r2SCAN+D4 predicts that germanium arsenide (GeAs) (space group C2/m, monoclinic) has a density of 4.94 g/cm³ and an electronic density of states at the Fermi level N(EF) of 0.046 per eV per atom. Measurements on GeAs (C2/m) find a density of 5.37 g/cm³ (SiAs type, directly measured density).

r2SCAN predicts that scheelite-type zirconium orthosilicate has a density of 5.15 g/cm³, an energy above the lowest-energy combination of other phases of 69 meV atom⁻¹ and a cohesive energy per atom of 6.97 eV/atom. Measurements on it find a density of 5.16 g/cm³ (reidite, scheelite type).

optB86b-vdW predicts that SiNF (space group Pca21) has a density of 2.89 g/cm³ and an energy above the lowest-energy combination of other phases of -20 meV atom⁻¹.

r2SCAN gives SrAgO2 (space group P4/mmm) a density of 6.37 g/cm³, a cohesive energy per atom of 4.25 eV/atom and an electronic density of states at the Fermi level N(EF) of 0.148 per eV per atom.

r2SCAN+rVV10 gives Cl4 Cu1 (space group P2_1/c, monoclinic) a density of 2.88 g/cm³ and a cohesive energy per atom of 2.39 eV/atom.

PBE predicts that mercury(II) bromide iodide (HgIBr) (space group Cmc2_1, orthorhombic) has a density of 4.97 g/cm³, an energy above the lowest-energy combination of other phases of 8 meV atom⁻¹ and a cohesive energy per atom of 1.35 eV/atom.

r2SCAN+rVV10 gives Bi1 Pd1 Te1 (space group P3m1, trigonal) a density of 9.62 g/cm³, an energy above the lowest-energy combination of other phases of 57 meV atom⁻¹, a cohesive energy per atom of 3.47 eV/atom and an electronic density of states at the Fermi level N(EF) of 0.46 per eV per atom. As measured, Bi1 Pd1 Te1 (michenerite, P213) has a density of 10 g/cm³ (calculated from X-ray cell).

r2SCAN gives Be1 C4 Ti2 V2 (space group P3m1, trigonal) a density of 5.17 g/cm³, an energy above the lowest-energy combination of other phases of 75 meV atom⁻¹, a cohesive energy per atom of 6.55 eV/atom and an electronic density of states at the Fermi level N(EF) of 0.36 per eV per atom.

r2SCAN predicts that Ca1 Ni2 P4 (space group I4/mmm, tetragonal) has a density of 4.09 g/cm³, an energy above the lowest-energy combination of other phases of 40 meV atom⁻¹, a cohesive energy per atom of 4.25 eV/atom and an electronic density of states at the Fermi level N(EF) of 0.25 per eV per atom.

r2SCAN+U predicts that I1 Na1 Ni1 O6 (space group P312, trigonal) has a density of 4.62 g/cm³.

PBE gives As3 Sn4 (space group R-3m, rhombohedral) a density of 6.35 g/cm³, an energy above the lowest-energy combination of other phases of -26 meV atom⁻¹, a cohesive energy per atom of 3.16 eV/atom and an electronic density of states at the Fermi level N(EF) of 0.31 per eV per atom.

r2SCAN predicts that O7 Ti1 V2 (space group C2/m, monoclinic) has a density of 2.28 g/cm³, an energy above the lowest-energy combination of other phases of 23 meV atom⁻¹ and a cohesive energy per atom of 6.12 eV/atom.

PBEsol gives Na3Li5F8 (space group F222) a density of 2.71 g/cm³.

r2SCAN+rVV10 gives Ba2 Cl1 La1 N2 (space group Pc, monoclinic) a density of 5.53 g/cm³ and a cohesive energy per atom of 4.87 eV/atom.

r2SCAN+rVV10 predicts that ordered K0.4Na1.6O (space group R-3m, rhombohedral) has a density of 2.41 g/cm³, an energy above the lowest-energy combination of other phases of 30 meV atom⁻¹ and a cohesive energy per atom of 3.00 eV/atom.

r2SCAN+rVV10 predicts that Fe1 Ni1 Si1 (space group P6_3/mmc, hexagonal) has a density of 7.13 g/cm³, a cohesive energy per atom of 5.24 eV/atom and an electronic density of states at the Fermi level N(EF) of 0.485 per eV per atom.

r2SCAN+rVV10 gives La1 Ni5 P3 (space group Cmcm, orthorhombic) a density of 7.31 g/cm³, an energy above the lowest-energy combination of other phases of -75 meV atom⁻¹, a cohesive energy per atom of 5.26 eV/atom and an electronic density of states at the Fermi level N(EF) of 0.63 per eV per atom.

r2SCAN+U+rVV10 predicts that Cs2VBr6 (space group I4/mmm) has a density of 4.47 g/cm³ and an energy above the lowest-energy combination of other phases of 4 meV atom⁻¹.

r2SCAN predicts that Co1 O6 Ru1 Y2 (space group P2_1/c, monoclinic) has a density of 6.35 g/cm³, an energy above the lowest-energy combination of other phases of 54 meV atom⁻¹ and a cohesive energy per atom of 6.16 eV/atom.

r2SCAN predicts that In1 Li1 Mg2 (space group F-43m, cubic) (non-spin-polarized) has a density of 3.42 g/cm³, a cohesive energy per atom of 2.03 eV/atom and an electronic density of states at the Fermi level N(EF) of 0.281 per eV per atom.

PBEsol predicts that Mg1 N1 Zr3 (space group Pm-3m, cubic) has a density of 5.76 g/cm³ and an electronic density of states at the Fermi level N(EF) of 0.46 per eV per atom.

r2SCAN predicts that As1 Cl3 V3 (space group R-3m, rhombohedral) has a density of 4.02 g/cm³ and a cohesive energy per atom of 4.02 eV/atom.

r2SCAN predicts that B1 N2 Na3 (space group C2/m, monoclinic) has a density of 2.18 g/cm³, an energy above the lowest-energy combination of other phases of 35 meV atom⁻¹ and a cohesive energy per atom of 3.78 eV/atom. Experiment gives B1 N2 Na3 (monoclinic, P21/c) a density of 2.1 g/cm³.

r2SCAN predicts that Au1 In1 Th1 (space group F-43m, cubic) has a density of 11.02 g/cm³, an energy above the lowest-energy combination of other phases of -73 meV atom⁻¹ and a cohesive energy per atom of 4.65 eV/atom.